DFT results

crystal & space group & case & theory & minimum optical phonon frequency ω_min at the Γ point (imaginary modes negative) [cm-1] \\
\hline
Li2HfI6 & P-31m, No. 162 & - & r²SCAN+D3(BJ) & 48.98 \\
ScRhPtSn & I-4m2, No. 119 & - & hybrid DFT (HSE06) & 91.75 \\
ordered Mg0.8Zn0.2Te & R3m, No. 160 & - & SevenNet-l3i5 (machine-learned potential) & 24.95 \\
C10HgMn2O10 & P-1, No. 2 & (010) biaxial strain, ε = +3% & r²SCAN+rVV10 & 45.83 \\
MnCo2AuN & P4/mmm, No. 123 & - & DFT (PBEsol) & 138.5 \\
MnCoP4 & P2/m, No. 10 & - & SevenNet-l3i5 (machine-learned potential) & 108.2 \\
TlNa2Bi & Pmmn, No. 59 & - & SG4 & 33.68 \\
PbZn7O8 & P3m1 & - & MACE-MPA-0+D3(BJ) (machine-learned potential) & 51.56 \\